Simulation summary

Task: estimate the r2SCAN result for Zr3Ir5 (Cmmm, orthorhombic).
Answer: conventional cell volume 266.6 Å³ and number of formula units Z 2

Q: What does rev-vdW-DF2 give for rhombohedral chromium trichloride (R-3, rhombohedral)?
A: The unit cell volume (hexagonal axes, Z = 6) is 524.0 Å³ and the volume per atom is 21.83 Å³.